## ordered Ti₀.₅Zr₀.₅Zn [Fm3̄m]
DFT-LDA results
ΔHf: -0.22 eV/atom

## InPd₅Si [P4/mmm]
r2SCAN meta-GGA results
ΔHf: -0.61 eV/atom

## FeGe₄Mg [I4/mcm]
r2SCAN meta-GGA results
electric field gradient (EFG) Vzz at magnesium nuclei: -2.01 ×10²¹ V/m²
EFG asymmetry parameter η at the Mg site: 0.00
magnitude of the Mg quadrupole coupling constant: 9.67 MHz
highest Mg NQR frequency: 2.90 MHz
electric field gradient (EFG) Vzz at iron nuclei: -0.88 ×10²¹ V/m²
EFG asymmetry parameter η at the Fe site: 0.00

## BiSb₃ [R3̄m]
r2SCAN+rVV10 results
resistivity–mean free path product along the worst axis: 133 ×10⁻¹⁶ Ω m²